compound & symmetry & functional & result \\
\hline
NaBiSe2 & R-3m & SevenNet-l3i5+D3(BJ) (machine-learned potential) & conventional cell volume (hexagonal axes) 311.0 Å³; number of formula units Z 3 \\
MnPt₃O₄ & Pm3̄n, no. 223 & r2SCAN+U & conventional cell volume 191.5 Å³; number of formula units Z 2 \\
NaCP & Pmmn, no. 59 & DFT-PBEsol & conventional cell volume 128.8 Å³; number of atoms in the cell 6 \\
InF (indium(I) fluoride) & Aem2, no. 39 & r2SCAN+rVV10 & conventional cell volume 152.3 Å³; number of atoms in the cell 8 \\